Calculated properties

According to r2SCAN+D3(BJ)-ATM, monoclinic Ba2ZnO2Br2 in C2/m has a lowest zone-center optical phonon frequency (negative if imaginary) of 63.58 1/cm, a mean clamped-ion dielectric constant of 3.555 and a direction-averaged n(0) of 1.885.
At the r2SCAN+U level, triclinic Mg2MnNbO6 in P1 (T = 300 K) shows a cubic anharmonicity of the forces at classical thermal amplitudes as a percentage of the harmonic term of 15, a % of heat-carrying phonon scattering from 4ph processes of 5 and a percent of lattice heat conduction due to interband phonon tunneling of 5.